| crystal | space group | theory | coherence length ξ of the defect-free superconductor from r2SCAN, with any correction for spin-orbit interaction [nm] | λ⟨ω²⟩ (r2SCAN, with any SOC correction) [meV²] | logarithmic average phonon frequency ω_log in r2SCAN, including any spin-orbit correction [meV] |
|---|---|---|---|---|---|
| tetragonal ordered Hf0.5Zr4.5In | P4/mmm, tetragonal | Eliashberg theory (on r2SCAN's linear response, with PBEsol's spin-orbit correction) | 144 | 126 | 13.0 |
| orthorhombic BiIn2Se4 | Imma, orthorhombic | Eliashberg theory (on r2SCAN's linear response, with PBEsol's spin-orbit correction) | 60 | 111 | 6.7 |